We ran EAM (force field) on cubic ZrAu2Al (space group Fm-3m) and found that its cell volume is 310.6 Å³, its number of formula units Z is 4 and its volume per atom is 19.41 Å³.
When tetragonal BeCd2S3 (space group I-4m2) is calculated with GGA-PBEsol, the cell volume is 249.3 Å³ and the number of formula units Z is 2.
When monoclinic Mg4Al3GaTe4Se6 (space group Cm) is calculated with rev-vdW-DF2, the cell volume is 928.9 Å³ and the number of formula units Z is 2.
We ran GGA-PBEsol on tetragonal IrCoAl2 (space group P4/mmm) and found that its cell volume is 49.40 Å³, its number of atoms in the cell is 4 and its volume per atom is 12.35 Å³.
We ran r²SCAN on orthorhombic Ta5Nb (space group Cmmm) and found that its cell volume is 216.5 Å³, its number of atoms in the cell is 12 and its volume per atom is 18.04 Å³.
When hexagonal Ba2CoNiSb2 (space group P-6m2) is calculated with HSE (remark: doubtful), the cell volume (6 atoms) is 174.7 Å³.
When RbSe (space group Immm) is calculated with BLYP, the cell volume is 359.3 Å³ and the number of atoms in the cell is 8.
We ran r²SCAN+D3(BJ)-ATM on tetragonal PdAu6Al (space group I4/mmm) and found that its cell volume (Z = 2) is 265.8 Å³.
We ran rVV10 on Mg2Ga2S2Se3 (space group P-3m1) and found that its cell volume (Z = 1) is 205.8 Å³.
When CaF2-type cobalt disilicide is calculated with GGA-PBEsol, the cell volume (Z = 4) is 149.9 Å³.
We ran r²SCAN on β-LiAsSe2 and found that its cell volume (16 atoms) is 364.2 Å³.
When trigonal ordered Sc0.5Al0.5N (space group P-3m1) is calculated with PET-OMAD-S (machine-learned potential), the cell volume is 116.6 Å³ and the number of atoms in the cell is 12.
We ran GGA-PBEsol on cubic Mn3MgC (space group Pm-3m) and found that its cell volume is 56.75 Å³ and its number of formula units Z is 1.
When trigonal TiMoN2 (space group P3m1) is calculated with r²SCAN, the cell volume is 47.65 Å³ and the number of atoms in the cell is 4.
When monoclinic CsTeSe3 (space group P21/c) is calculated with r²SCAN+rVV10, the cell volume (20 atoms) is 671.8 Å³.
When rhombohedral Ge4SSeTe2 (space group R-3m) is calculated with B3LYP+SOC, the cell volume (hexagonal axes, 24 atoms) is 613.3 Å³.
We ran r²SCAN+U+rVV10 on orthorhombic ferrous metasilicate (space group Pbca) and found that its cell volume is 870.4 Å³, its number of atoms in the cell is 80 and its volume per atom is 10.88 Å³.
We ran PBEsol+D3 on tetragonal AlBN2 (space group P-4m2) and found that its cell volume is 32.22 Å³ and its number of atoms in the cell is 4.
We ran GGA-PBE on CsRbMnH6 (space group F-43m) and found that its cell volume (Z = 4) is 688.8 Å³.
We ran SevenNet-0 (machine-learned potential) on Mn3FeAl4 (space group P4/mmm) and found that its cell volume (Z = 1) is 99.48 Å³.
We ran r²SCAN+U on CaNiO3 (space group P6322) and found that its cell volume is 122.0 Å³ and its number of formula units Z is 2.
When orthorhombic Nb2RhAu2 (space group Immm) is calculated with r²SCAN, the cell volume is 166.1 Å³, the number of atoms in the cell is 10 and the volume per atom is 16.61 Å³.
When monoclinic Ni3In2Si2 (space group P21/m) is calculated with r²SCAN, the cell volume is 211.7 Å³, the number of formula units Z is 2 and the volume per atom is 15.12 Å³.
When cubic tantalum nitride is calculated with r²SCAN, the cell volume is 84.96 Å³ and the number of atoms in the cell is 8.